r²SCAN+rVV10 gives orthorhombic SrYScTe4(010) surface in Pnma (against: water) a VBM depth below vacuum (semi-local functional) of 4.86 eV, a surface electron affinity at the semilocal level of 4.15 eV, a conduction-band margin for HER at pH 7 without a hybrid functional of -0.13 eV, an energy of the water oxidation level at pH 7 relative to the valence band maximum with a nonhybrid functional of -0.39 eV and a semilocal min(HER margin, OER margin) at pH = 7 of -0.39 eV.
Experiment gives Bi2Te3 (R-3m) a surface ionisation energy of 5.3 eV (photoemission threshold) and a surface electron affinity of 5.2 eV. r²SCAN+rVV10 predicts that rhombohedral Bi2Te3(0001) surface in R-3m has a VBM depth below vacuum (semi-local functional) of 4.74 eV and a surface electron affinity at the semilocal level of 4.25 eV.